Simulation summary

When CdRhCsH6 (space group P312, trigonal) is calculated with r²SCAN, the H 1s electron count per atom (filled states) is 1.3 and the mean energy of the filled hydrogen 1s states measured from the valence band edge is -2.70 eV.
When Cu2SiO3 (space group Cmc21, orthorhombic) is calculated with SevenNet-0 (machine-learned potential) (remark: doubtful), the incompressibility is 56 GPa.
When BAl3P3As (space group Pm, monoclinic) is calculated with optB88-vdW, the E_f is -0.4 eV/atom.
When InAgSn (space group P4/nmm, tetragonal) is calculated with sX-LDA, the computed E_g is 0.0 eV.
We ran r2SCAN+U on Ta16CoNi7O48 (space group C2/m, monoclinic) and found that its shear modulus is 94 GPa and its elastic modulus (E) is 246 GPa.
When Y4RhSeS2 (space group P2/m) is calculated with r²SCAN, the second-order elastic constant C44 is 61.1 GPa, the second-order elastic constant C55 is 37.3 GPa, the second-order elastic constant C66 is 48.0 GPa, the second-order elastic constant C15 is -6.1 GPa, the second-order elastic constant C25 is 15.6 GPa and the second-order elastic constant C35 is -1.6 GPa.
We ran DD-r2SCANH on ZnAg2SiSSe3 (space group Cm, monoclinic) ((100) biaxial strain, ε = -2.4%) and found that its computed direct gap E_g,dir is 2.069 eV.
We ran r²SCAN on HfInSbO6 (space group P-31c, trigonal) and found that its EFG tensor eigenvalue V_zz for In is 1.40 ×10²¹ V/m², its asymmetry parameter η of the In EFG tensor is 0.00, its absolute value of the nuclear quadrupole coupling constant of indium is 26.2 MHz, its highest ν_NQR(In) is 4.36 MHz, its EFG tensor eigenvalue V_zz for Hf is 20.7 ×10²¹ V/m² and its asymmetry parameter η of the Hf EFG tensor is 0.00.
We ran rVV10 on CdI2-type platinic oxide and found that its average volume per atom is 12 Å³ per atom.
We ran r²SCAN on Ga4N3As (space group P3m1, trigonal) and found that its DOS within ~0.2 eV of E_F is 0.094 states/eV per atom.
We ran r²SCAN on Nb2V3Ge (space group P63/mmc) and found that its reflectance at 450 nm is 57 %, its reflectance at 550 nm is 57 %, its reflectance at 633 nm is 62 % and its reflectance at 650 nm is 62 %.
When CdMgSeS (space group P3m1, trigonal) is calculated with r2SCAN+rVV10, the shear modulus is 17 GPa and the elastic modulus (E) is 45 GPa.